r2SCAN+rVV10 gives GeBi4Te7 in P-3m1 (ε_biax = -2% in the (0001) plane) a lowest optical phonon at the zone centre (negative if imaginary) of 13.23 cm⁻¹.
SevenNet-l3i5 (machine-learned potential) gives BaPtAuIn in R3m a lowest optical phonon at the zone centre (negative if imaginary) of 55.76 cm⁻¹.
MACE-MPA-0+D3(BJ) (machine-learned potential) predicts that ordered GaTe0.5S0.5 in P6_3mc (ε_biax = +2.4% in the (0001) plane) has a lowest optical phonon at the zone centre (negative if imaginary) of 21.87 cm⁻¹.
SevenNet-l3i5 (machine-learned potential) predicts that ordered Cd0.4Hg0.6Te in R3m ((0001) in-plane biaxial strain of -3%, no out-of-plane cell relaxation) has a lowest optical phonon at the zone centre (negative if imaginary) of 15.19 cm⁻¹.
DFT-PBEsol gives B2 NiAl in Pm-3m (+2% uniaxial strain along [110], other dimensions held) a lowest optical phonon at the zone centre (negative if imaginary) of 277.6 cm⁻¹.
PET-OMat-S (machine-learned potential) gives Pd4AgGaP in P4/mmm a lowest optical phonon at the zone centre (negative if imaginary) of 67.16 cm⁻¹.
DFT-HSE06 predicts that Y4Ir3Pd in P4/mmm has a lowest optical phonon at the zone centre (negative if imaginary) of 82.23 cm⁻¹.
DFT-PBEsol gives La2Au4Ag3 in Fmmm a lowest optical phonon at the zone centre (negative if imaginary) of 29.54 cm⁻¹.
HSEsol gives ScAgCuZn in F-43m a lowest optical phonon at the zone centre (negative if imaginary) of 99.14 cm⁻¹.
MACE-MPA-0 (machine-learned potential) gives Pd2Sn3 in P-3m1 a lowest optical phonon at the zone centre (negative if imaginary) of 48.37 cm⁻¹.
PET-OMat-S (machine-learned potential) gives ordered MnS0.75Se0.25 in Cm (remark: not the ground state) a lowest optical phonon at the zone centre (negative if imaginary) of 58.84 cm⁻¹.
PET-MAD-S 1.6 (machine-learned potential) gives W2IrPt in P4/mmm a lowest optical phonon at the zone centre (negative if imaginary) of 89.44 cm⁻¹.
PET-MAD-S 1.6 (machine-learned potential) gives NaIrS2 in R3m a lowest optical phonon at the zone centre (negative if imaginary) of 118.2 cm⁻¹.
DFT-PBEsol gives MnIr2Ga4 in R-3m a lowest optical phonon at the zone centre (negative if imaginary) of 61.79 cm⁻¹.
PET-MAD-S 1.6 (machine-learned potential) gives SrCaPtZn in F-43m a lowest optical phonon at the zone centre (negative if imaginary) of 62.26 cm⁻¹.
DFT-r2SCAN gives CdMg5S5Se in P3m1 a lowest optical phonon at the zone centre (negative if imaginary) of 36.68 cm⁻¹.
optPBE-vdW predicts that SrCu2Te2 in I4/mmm has a lowest optical phonon at the zone centre (negative if imaginary) of 38.17 cm⁻¹.
DFT-r2SCAN gives PbSiO3 in Pm-3m a lowest optical phonon at the zone centre (negative if imaginary) of 121.7 cm⁻¹, a mean electronic relative permittivity of 5.436, a long-wavelength refractive index (mean over directions) of 2.332 and a birefringence (extraordinary less ordinary index) of 0.000. Experimentally, PbSiO3 (alamosite, P2/c) has a size of the birefringence of 0.021 (single crystal, at 589 nm). Experimentally, PbSiO3 (monoclinic) has a refractive index of 1.961 (at 589 nm, single value).
DFT (LDA) gives HgPb3S3Se in R3m a lowest optical phonon at the zone centre (negative if imaginary) of 43.01 cm⁻¹.
DFT-r2SCAN predicts that Ca4NBiTe in Cmcm has a lowest optical phonon at the zone centre (negative if imaginary) of 64.94 cm⁻¹, a mean electronic relative permittivity of 7.677 and a long-wavelength refractive index (mean over directions) of 2.771.
rVV10 gives HfPbSe3Te in P3m1 (+2.4% biaxial strain in the (0001) plane, other dimensions held) a lowest optical phonon at the zone centre (negative if imaginary) of 13.88 cm⁻¹.
DFT-PBEsol predicts that LiMgN in Pnma has a lowest optical phonon at the zone centre (negative if imaginary) of 164.5 cm⁻¹, a mean lattice thermal conductivity at 300 K of 9.020 W/(m K) and a mean lattice thermal conductivity at 300 K with a single isotope of each element of 9.152 W/(m K).
vdW-DF-cx gives LuWF6 in Fm-3m a lowest optical phonon at the zone centre (negative if imaginary) of 39.66 cm⁻¹.
DFT-r2SCAN gives Y2LuAlS6 in R3 (on the lattice of Y2ScAlS6) a lowest optical phonon at the zone centre (negative if imaginary) of 89.40 cm⁻¹, a mean electronic relative permittivity of 6.097, a long-wavelength refractive index (mean over directions) of 2.469 and a birefringence (extraordinary less ordinary index) of -0.022.